Calculated properties

fcc Ir in Fm-3m / PET-OMat-S (machine-learned potential) / unit cell volume: 58.06 Å³ / number of atoms in the cell: 4 / volume per atom: 14.52 Å³